{"formula": "Na2Mn(NH2)4", "sg": "P21/c", "xc": "r2SCAN meta-GGA", "cell volume per atom [Å³/atom]": 9.3}
{"formula": "Ce3Sn", "sg": "Pm-3m", "xc": "r2SCAN meta-GGA", "net magnetization [T]": 0.50, "spin polarization at EF [%]": 41}
{"formula": "Rh4CuAl3", "sg": "R-3m", "xc": "r2SCAN meta-GGA", "hyperbolic spectral bandwidth Δ(ħω) [eV]": 0.00, "average imaginary part of the interband relative permittivity (800–2500 nm)": 24}
{"formula": "ZnAl3", "sg": "R-3m", "xc": "r2SCAN meta-GGA", "hyperbolic spectral bandwidth Δ(ħω) [eV]": 0.00, "average imaginary part of the interband relative permittivity (800–2500 nm)": 75}